Task: estimate the DFT-LDA result for orthorhombic Zr4CN3 in Amm2.
Answer: formation energy -1.40 eV per atom

Task: estimate the r²SCAN+rVV10 with HSE06 band edges result for cubic lanthanum aluminate (110) covered by cubic lutetium oxide (110).
Answer: valence offset (film less substrate) 0.29 eV and conduction offset (film less substrate) 1.14 eV

Task: estimate the r²SCAN+rVV10 shifted to the HSE06 gap result for Cs2ZrIBr5 in I4mm.
Answer: refractive index at 589 nm (across c) 2.02 and refractive index at 589 nm (along c) 2.07

Q: What does r²SCAN give for a neutral Pd antisite on the Se site in rhombohedral PdSe (palladium monoselenide) in R3m (30-site supercell)?
A: The mean outward shift of the defect site's first shell of neighbours is 0.054 Å and the largest shift of a host atom is 0.160 Å.

Q: What does HSE give for trigonal La3Tl2Ga in P-3m1 (remark: without LO-TO splitting)?
A: The highest zone-center phonon frequency is 128 cm⁻¹.

Q: What does r²SCAN give for tetragonal YRhZnGe2 in I-4m2?
A: The unscreened plasma energy of free electrons is 3.86 eV, the least unscreened plasma energy over polarisations is 3.73 eV, the lowest plasmon is 15.97 eV, the plasmonic quality −ε1/ε2 at 633 nm is 0.04, the sunlight absorbed by an opaque piece is 46 % and the daylight through a 10 nm film is 29 %.

Task: estimate the r²SCAN result for Y3AgAl3Ge2 in P-62m.
Answer: states at the Fermi level 0.39 per eV per atom

Task: estimate the r²SCAN result for monoclinic Rb2K(CO3)2 in C2/m.
Answer: mean Bader basin volume (Rb) 26.2 Å³, mean Bader basin volume (K) 19.4 Å³, mean Bader basin volume (C) 3.2 Å³ and mean Bader basin volume (O) 17.6 Å³

Task: estimate the r²SCAN+rVV10 result for monoclinic Sr3As2F in C2/c.
Answer: field gradient Vzz (F) 1.79 ×10²¹ V/m² and field gradient's asymmetry (F) 0.65

Q: What does GGA-PBEsol give for YAP (yttrium monoaluminate) (remark: without LO-TO splitting)?
A: The highest zone-center phonon frequency is 716 cm⁻¹.

Q: What does r²SCAN give for orthorhombic Ti4Ru3Rh in Pmmm?
A: The colour CIELAB (L*) is 79, the colour CIELAB (a*) is 2, the colour CIELAB (b*) is -4 and the colour CIELAB (C*) is 5.

Q: What does HSE06+D3 give for AsCl2F in Pnma?
A: The formation energy is -1.26 eV per atom.